{"formula": "CsCuS₆", "sg": "P1̄, #2", "xc": "r²SCAN", "enthalpy of formation [eV atom⁻¹]": -0.4}